Computed values

## Sc6IrPt5 (Cmmm)
r2SCAN results
CIE 1976 lightness: 78
a*: 0.00
b* value: 42
chroma in the CIE L*a*b* colour space: 42

## W0.5Mo0.5Te2/MoS2 heterobilayer
HSE06 with r2SCAN's spin-orbit shift results
computed Eg(MoS2): 2.07 eV
computed Eg(Mo0.5W0.5Te2): 1.29 eV

## MgIn2S4 (I-42m)
r2SCAN+rVV10 results
centroid of the Mg-projected phonon DOS: 261 cm-1
centroid of the In-projected phonon DOS: 126 cm-1
centroid of the S-projected phonon DOS: 245 cm-1

## Cs2SrCd2Te4 (C2/m)
r2SCAN+rVV10 results
root-mean-square displacement of Cs along one axis at 0 K: 0.051 Å
root-mean-square displacement of Sr along one axis at 0 K: 0.047 Å
root-mean-square displacement of Cd along one axis at 0 K: 0.047 Å
root-mean-square displacement of Te along one axis at 0 K: 0.044 Å

## AgAlGeTe4 (I-4)
AMSET without the carriers' screening of phonons (r2SCAN's bands fitted to HSE06's, with spin-orbit coupling) results
fraction of electron scattering due to polar phonons in the pure crystal at 600 K: 98 %
best-to-worst-axis S²σ ratio at 600 K from AMSET, at the electron concentration that maximizes the best-axis S²σ: 1.6
maximum n-type power factor along the best axis at 600 K (AMSET): 13.0 μW/(cm K²)
σ (AMSET, ne = 10¹⁹ cm⁻³, T = 600 K): 92 S/cm
μe (n = 10¹⁹ cm⁻³, 600 K, AMSET): 58 cm²/(V s)

## NbMnP (Pnma)
r2SCAN results
bulk modulus B: 183 GPa

## NiCu (P3m1), at 4 GPa
MEAM (force field) results
cell volume per atom: 11.1 Å³ per atom

## Fe5Pt (Cmmm)
r2SCAN results
DOS(EF) (with SOC): 0.51 per eV per atom
cohesive energy with SOC: 4.83 eV atom⁻¹

## MgB9N (R-3m), B 1s level, reference: ZrB2, in space group 191
r2SCAN results
EB referred to the valence-band maximum (VBM): 187.11 eV
chemical shift of the core level: -0.79 eV
initial-state CLS: -1.59 eV
final-state contribution to the core-level shift: 0.80 eV

## Al4SnSb2Se (I-42m)
r2SCAN+rVV10 results
r2SCAN-BTE κl ∥ a at 300 K: 21.36 W m⁻¹ K⁻¹
component of the lattice thermal conductivity tensor along b at 300 K (DFT-r2SCAN, BTE): 21.36 W m⁻¹ K⁻¹
c-axis lattice thermal conductivity at 300 K from the Boltzmann transport equation with r2SCAN: 18.25 W m⁻¹ K⁻¹
thermal-conductivity-weighted median phonon mean free path at 300 K from r2SCAN BTE calculations: 286.4 nm
lattice contribution to the thermal conductivity at 300 K (directional average, single isotope per element, r2SCAN + BTE): 20.96 W m⁻¹ K⁻¹
four-phonon scattering rate of heat-carrying phonons normalized to their total rate at 300 K (Boltzmann equation, r2SCAN functional): 11.9 %

## Mg3Rh2Pd (Cmmm)
r2SCAN results
C11: 208 GPa
C12: 64.0 GPa
C13: 92.3 GPa
C22: 208 GPa
C23: 91.8 GPa
C33: 175 GPa

## Ag3PS4 (Pmn21)
r2SCAN results
remark: without LO-TO splitting
highest phonon wavenumber at q = 0 (without LO–TO splitting): 532 cm-1

## MoCl4 (P-31m)
r2SCAN+U+rVV10 results
magnetic moment per atom: 0.00 μB/atom

## WSe2/W0.75Mo0.25Te2 heterobilayer
r2SCAN+rVV10 with HSE06 band edges results
band offset CBM(WSe2) − CBM(Mo0.25W0.75Te2): 0.126 eV

## K2V4O10(TeO3) (P1)
HSEsol results
magnetic moment per atom: 0.00 μB/atom

## Ta3W (Immm)
r2SCAN results
mass density: 17.30 g cm⁻³
signed distance to the hull of all other phases (positive above): -2 meV/atom
cohesive energy: 8.02 eV atom⁻¹
density of states at the Fermi energy: 0.86 per eV per atom

## MoFe4Ni (F-43m)
r2SCAN results
wavelength of the dip in R(λ): 510 nm
reflectance at the dip: 56 %

## Pt2MnSi (Cmcm)
r2SCAN results
C44: 61.2 GPa
C55: 82.9 GPa
C66: 79.2 GPa

## Sr3Ag2 (R-3)
r2SCAN results
bulk modulus B: 23 GPa

## (NH4)2ReF6 (P-3m1)
r2SCAN+rVV10 results
Bader volume averaged over N sites: 13.8 Å3
Bader volume averaged over H sites: 2.3 Å3
Bader volume averaged over Re sites: 11.4 Å3
Bader volume averaged over F sites: 14.0 Å3

## monoclinic Ga2S3 (Cc)
r2SCAN results
lowest zone-center optical phonon frequency (negative if imaginary): 73.88 cm-1
direction-averaged optical dielectric constant: 5.460
zero-frequency electronic refractive index (directional average): 2.337
measured: Ga2S3 (γ, F-43m): electronic permittivity = 5.8 (298 K, infrared reflectivity)

## Cd5Be3S7Te (Cm)
r2SCAN results
hole effective mass (harmonic mean over directions): 0.571 m_e
50th-percentile optical transition energy: 6.276 eV

## zinc-blende CdSe (F-43m), temperature: 300
Boltzmann equation in r2SCAN+rVV10 results
mean phonon thermal conductivity κph at 300 K calculated using r2SCAN with van der Waals corrections: 7.08 W m⁻¹ K⁻¹
lowest directional κL at 300 K (r2SCAN, phonon BTE): 7.08 W m⁻¹ K⁻¹
lattice thermal conductivity anisotropy ratio κ_max/κ_min at 300 K (BTE, r2SCAN): 1.00
average phonon linewidth-to-frequency ratio at 300 K from the Boltzmann transport equation with r2SCAN: 2.58 %
coherence fraction κC/(κP + κC) at 300 K from r2SCAN BTE calculations: 1.73 %
measured: CdSe (wurtzite, P63mc): thermal conductivity = 0.09 W/(cm K) (300 K)

## Fe5Co4Ni (P4/m), +1.5% shear strain between [100] and [001]
MACE-MPA-0 (machine-learned potential) results
total energy per atom referenced to zero strain: 1.152 meV/atom
shear component of the stress tensor: 2.107 GPa

## Ba3SrO4 (Cmmm), O vacancy, site 4i at 0 0.26 0, in the growth that favours it most
r2SCAN with HSE06 band edges results
remark: further charges may be stable
defect formation energy of the +2 charge state for EF at the valence band edge: -4.88 eV
defect formation energy of the +1 charge state for EF at the valence band edge: -2.48 eV

## Fe3CrSn2(PO4)6 (R3)
r2SCAN+U results
dNN(P–O): 1.50 Å
dNN(Cr–O): 1.90 Å
dNN(Fe–O): 1.90 Å
dNN(Sn–O): 2.13 Å

## (HCl)(HI) (Cm)
r2SCAN+rVV10 results
Bader volume averaged over H sites: 6.1 Å3
Bader volume averaged over I sites: 47.7 Å3
Bader volume averaged over Cl sites: 35.4 Å3

## LaSeBr (Pnma), on the lattice of LaSeCl
MN12-SX results
computed band gap: 1.92 eV

## LaSc3 (P-6m2)
r2SCAN results
remark: metallic, and in good metals electrons carry most of the heat
K/μ: 2.10
compressional wave velocity: 4.20 km s⁻¹
transverse sound velocity: 2.27 km s⁻¹
Debye-averaged speed of sound: 2.53 km s⁻¹
Debye temp.: 249 K
lower limit of lattice thermal conductivity: 0.53 W m⁻¹ K⁻¹

## YAlSi (Cmcm)
r2SCAN+SOC results
remark: The undoped crystal's own electrons and holes change the coefficient by 10 μV/K or more up to 10²¹ per cm³ at 300 K, up to 10²¹ at 600 K and up to 10²¹ at 900 K, and the second set's often at heavier doping and lower temperature too. Those values hang on the overlap, and on giving electrons and holes the same relaxation time. r2SCAN can close a real gap
Seebeck tensor component Scc at 300 K without doping: 0 μV/K
Seebeck tensor component Scc at 600 K without doping: 0 μV/K
Seebeck tensor component Scc at 900 K without doping: 0 μV/K

## Nb8PdGe2Sb4 (I-42m)
r2SCAN results
PDOS(EF) of niobium 4d orbitals per eV per atom of Nb: 0.77
PDOS(EF) of palladium 4d orbitals per eV per atom of Pd: 0.22
PDOS(EF) of germanium 4s orbitals per eV per atom of Ge: 0.026
PDOS(EF) of germanium 4p orbitals per eV per atom of Ge: 0.12
PDOS(EF) of antimony 5s orbitals per eV per atom of Sb: 0.011
PDOS(EF) of antimony 5p orbitals per eV per atom of Sb: 0.12

## Na2Sc2ThTe6 (C2/m)
r2SCAN+rVV10 results
computed minimum vertical band gap in the presence of SOC: 1.60 eV